With HSEsol, we obtain for Nb₄Cr intermetallic [I4/m] a D(E) averaged from about 0.2 eV below to about 0.2 eV above EF of 0.949 states/eV per atom.
Calculations on Ni₆GaAs (nickel gallium arsenide) [P4/mmm] with PET-OMat-S (machine-learned potential) yield a Voigt–Reuss–Hill shear modulus of 80.60 GPa, an E_VRH of 210.6 GPa, an elastic stiffness constant C11 of 261.4 GPa, an elastic stiffness constant C12 of 143.3 GPa, an elastic stiffness constant C13 of 140.0 GPa and an elastic stiffness constant C33 of 261.2 GPa.
Calculations on BiScO₃ (bismuth scandium oxide) [P2₁/c] (ISPIN = 1) with r2SCAN+U+rVV10 yield a density of 7.45 g/cc.
Calculations on interstitial P in Sr2ZnP2 [Cmc21] with DFT-HSE06 yield an E(+1/-1) - E_VBM of 0.74 eV and an E_CBM - E(+1/-1) of 0.81 eV.